First-principles data

formula & space group & system & method & remark & result & observed \\
\hline
FeNaO$_6$Se$_2$ & P2$_1$/c, No. 14 & - & a test of r2SCAN's magnetic order (no splitting calculated) & - & mean altermagnetic splitting in HSE06 0.000 eV & - \\
FeN$_2$Ti & R$\bar{3}$m, No. 166 & spin polarization neglected & r2SCAN+rVV10 & - & volume 8.5 Å³ per atom & - \\
CdSiO$_3$ (cadmium metasilicate) & R$\bar{3}$, No. 148 & - & r²SCAN & - & density 6.05 g/cm³; energy above competing phases 151 meV/atom; cohesive energy 5.07 eV/atom & CdSiO3 (P21/c): density 4.928 g/cm³ \\
K2CoMnS4 & P2/m & - & r²SCAN & - & formation energy -0.92 eV per atom & - \\
Na2O & Fm-3m & - & optB88-vdW & - & mean electron effective mass 0.33 electron masses & - \\
I$_6$Pb$_2$Pt & P2$_1$/c, No. 14 & - & r²SCAN & - & density 6.70 g/cm³; energy above competing phases 54 meV/atom; cohesive energy 2.62 eV/atom & - \\
ZrSi2 & Cmcm & - & phonons alone in PBEsol, at 300 K & - & mean free path of electrons at 300 K 16.5 nm & - \\
CsSe$_6$U$_2$ & Immm, No. 71 & - & GGA-PBE & - & calculated band gap 0.00 eV & - \\
As$_4$BaNi$_2$ & Immm, No. 71 & - & r²SCAN & - & net magnetic moment 0.00 μB per atom & - \\
Ag$_2$AuSn & P$\bar{6}$m2, No. 187 & - & MACE-MPA-0 (machine-learned potential) & - & formation energy 0.04 eV per atom & - \\
Ba3Zr2O7 & I4/mmm & - & the RPA on formation and cohesion (on PBEsol's orbitals) & from hcp Zr & formation energy by the RPA -3.44 eV per atom & - \\
Rb$_3$CoF$_6$ (rubidium hexafluorocobaltate(III)) & C2/m, No. 12 & - & r2SCAN+U & - & formation energy -2.71 eV per atom & - \\
cadmoselite (cadmium selenide) & - & P = 4 GPa & GGA-PBEsol & - & bulk modulus 70 GPa & CdSe (P63mc) at ambient pressure: bulk modulus 54 GPa (polycrystal, 298 K) \\
Mg$_3$TeO$_6$ (magnesium orthotellurate) & R3, No. 146 & - & a calculation of effective masses (r2SCAN on HSE06's structure, without spin-orbit coupling) & - & hole mass in the lightest direction 6.88 mₑ; hole mass in the heaviest direction 7.62 mₑ; holes' distance to the next band at their edge 0.15 eV; least vertical distance from the electrons' band to the next, near its edge, in r2SCAN 4.40 eV; holes' least distance to the next band, among the states near their edge 0.00 eV & - \\
GaLaZn$_4$ & P$\bar{6}$m2, No. 187 & - & GGA-PBEsol & - & calculated band gap 0.00 eV & - \\
Na2LiSn3 & I41/amd & - & r²SCAN & - & net magnetic moment 0.00 μB per atom & - \\
BeLi$_2$O$_2$ & Iba2, No. 45 & compare: structure & GGA-PBEsol & - & volume in PBEsol 7.68 Å³ per atom; formation energy in PBEsol -2.225 eV per atom & - \\
2H-MoSSe & P6$_3$mc, No. 186 & ε$_{biax}$ = +2% in the (0001) plane & PET-MAD-S 1.6+D3(BJ) (machine-learned potential) & - & mean lattice thermal conductivity at 300 K 37.46 W/(m K); lattice thermal conductivity across the c axis at 300 K 55.20 W/(m K); lattice thermal conductivity along the c axis at 300 K 1.980 W/(m K); mean lattice thermal conductivity at 300 K with a single isotope of each element 42.30 W/(m K) & - \\
HgS$_2$Zn & P$\bar{4}$m2, No. 115 & - & r²SCAN & doubtful: it includes the strain energy of another functional's geometry & energy of mixing from ZnS and HgS in the F-43m structure 20.28 meV/atom & - \\
cubic strontium titanate & Pm$\bar{3}$m, No. 221 & - & GGA-PBEsol & - & mean electronic relative permittivity 6.357; long-wavelength refractive index (mean over directions) 2.521; birefringence (extraordinary less ordinary index) 0.000 & electronic permittivity 6.2 (from n squared), refractive index 2.49 (average index, visible); SrTiO3 (phase not stated): size of the birefringence 0.0024 (single crystal, fully 18O-substituted, approximate low-temperature maximum, under 1.40 kV/cm along [110], rotating analyzer) \\
I$_4$TeTl$_6$ & P4/mnc, No. 128 & - & r²SCAN & - & density 7.07 g/cm³; energy above competing phases 7 meV/atom; cohesive energy 2.45 eV/atom & - \\
Cs2LiMnO4 & Cmc21 & - & r2SCAN+U & - & calculated least direct gap 2.34 eV & - \\
CdMgO$_4$Zn$_2$ & Pm, No. 6 & Cu on the Cd site (Cu$_{Cd}$), 1 of 4 replaced & GGA-PBE & - & lattice constant a 5.392 Å; lattice constant b 3.327 Å; lattice constant c 5.846 Å; mean distance from the doped site to its 4 nearest neighbours 2.014 Å; change in volume per atom -2.232 % & - \\
Mg2HfTiO6 & R3 & - & HSE & - & calculated band gap 5.55 eV & - \\
F$_4$NaW & P2/c, No. 13 & - & r2SCAN+U & - & largest atomic moment 1.43 μB; magnetisation 0.00 T; lead of parallel spins over the best other order -1 meV per magnetic atom & - \\
TaCO4 & Cmmm & - & r2SCAN+D4 & - & formation energy -2.27 eV per atom & - \\
Na3TaO4 & P2/c & - & r²SCAN & - & formation energy -2.54 eV per atom & - \\
BrH$_2$RbS & Pmma, No. 51 & - & HSE & - & calculated least direct gap 5.33 eV & - \\
KNH$_2$ (potassium amide) & P2$_1$/m, No. 11 & - & vdW-DF3-opt2 & - & net magnetic moment 0.00 μB per atom & - \\
RuCu2Al & P-3m1 & - & GGA-PBEsol & - & lowest optical phonon at the zone centre (negative if imaginary) 97.24 cm⁻¹; resistivity from phonons at 300 K (in the basal plane) 18.79 μΩ cm; resistivity from phonons at 300 K (along c) 26.03 μΩ cm; electron-phonon coupling constant λ 0.539; electrons' mean free path at 300 K 4.599 nm & - \\
BeSiV & Pnma, No. 62 & - & r²SCAN & - & shear modulus 119 GPa; Young's modulus 290 GPa & - \\
CuKSe & P6$_3$/mmc, No. 194 & - & DD-RSH-CAM with spin-orbit coupling & - & calculated band gap 2.03 eV & - \\